Simulation summary

| Formula | Space group | measured | Theory | Remark | Result |
|---|---|---|---|---|---|
| AgTe2I | No. 4 | - | HSE06 | - | theoretical band gap 1.72 eV |
| NaCl-type NaI | - | band gap 5.9 eV | HSE06@PBE | - | theoretical band gap 4.66 eV |
| CaAl2Se4 | I422 | - | r2SCAN | - | volume 25.4 Å³/atom |
| CsPb2S2F | No. 8 | - | r2SCAN | - | theoretical least direct gap 1.66 eV |
| BiHf2TaO8 | P2 | - | HSE06 | - | theoretical band gap 4.63 eV |
| CsCd2Se3 | No. 5 | - | r2SCAN+rVV10 | - | volume 32.8 Å³/atom |
| Li2VNbO6 | No. 225 | - | r2SCAN | doubtful | hole mass (harmonic mean over directions) 1.569 m_e |
| Ti7Nb3Si6 | P-62m | - | PBEsol | - | formation energy -0.78 eV/atom |